compound & symmetry & theory & Fermi-level density of states g(E$_F$) in the presence of SOC [per eV per atom] \\
\hline
La$_3$Ni$_2$Pt$_2$Ge$_4$ & Immm, no. 71 & r²SCAN & 0.75 \\
PdAu$_2$Al$_2$ & Cmc2$_1$, no. 36 & r²SCAN & 0.29 \\
Tl$_3$InS$_2$ & C2/m, no. 12 & r2SCAN+rVV10 & 0.11 \\
MnPd$_2$Te$_3$ & C2/m, no. 12 & r²SCAN & 0.59 \\